When CaZnGa (P6_3/mmc) is calculated with r2SCAN, the electric field gradient Vzz at Ca is 0.19 ×10²¹ V/m², the EFG asymmetry (Ca) is 0.00, the absolute value of the nuclear quadrupole coupling constant of calcium is 0.184 MHz, the highest Ca NQR frequency is 0.039 MHz, the electric field gradient Vzz at Zn is 8.42 ×10²¹ V/m² and the EFG asymmetry (Zn) is 0.00.